| Formula | Symmetry | Case | Functional | Remark | Highest power factor over relaxation time (300 K) [×10¹⁰ W/(m K² s)] | Highest power factor over relaxation time (600 K) [×10¹⁰ W/(m K² s)] | Highest power factor over relaxation time (900 K) [×10¹⁰ W/(m K² s)] |
|---|---|---|---|---|---|---|---|
| C18H15AgN4O4 | P-1, triclinic | negative charge carriers (e⁻) | HSE06 + SOC | The electrons are so heavy that they may hop rather than move in bands, which the calculation assumes | 5.0 | 4.2 | 4.8 |